According to AM05, InAgTe2 in P-4m2, tetragonal has a unit cell volume of 133.6 Å³ and a number of atoms in the cell of 4. At the r2SCAN+U+rVV10 level, Mn2SrF6 in P-31m, trigonal shows a unit cell volume of 135.5 Å³ and a number of atoms in the cell of 9. According to PET-OMat-S (machine-learned potential), Si in Pm-3m, cubic has a unit cell volume (1 atom) of 16.13 Å³. At the r²SCAN level, PdCaAs in P-6m2, hexagonal shows a volume of the conventional unit cell (Z = 1) of 63.66 Å³. At the r²SCAN level, Al6AsN5 in P31m shows a unit cell volume (12 atoms) of 142.8 Å³ and a volume per atom of 11.90 Å³. According to r²SCAN, ZrHgF6 in R-3, rhombohedral has a cell volume (hexagonal axes, 24 atoms) of 394.3 Å³. At the r²SCAN level, AuSb8Te in R-3m, rhombohedral shows a volume of the conventional unit cell (hexagonal axes, 30 atoms) of 852.3 Å³ and a volume per atom of 28.41 Å³. At the PBE level, Na4SiS4 in P42/nmc, tetragonal shows a unit-cell volume (Z = 2) of 402.1 Å³. At the PBEsol level, B2 RuTi shows a volume of the conventional unit cell of 28.23 Å³ and a number of formula units Z of 1. According to r2SCAN+rVV10, Co3Ag2Ru3 in P3m1 (remark: not the ground state) has a cell volume V (8 atoms) of 107.4 Å³ and a volume per atom of 13.42 Å³. According to WC, Co4HfZrSi2Ge2 in Amm2 has a volume of the conventional unit cell of 274.8 Å³ and a number of atoms in the cell of 20. At the r²SCAN level, ZnYGe in P63/mmc, hexagonal shows a unit cell volume of 241.6 Å³ and a number of formula units Z of 4.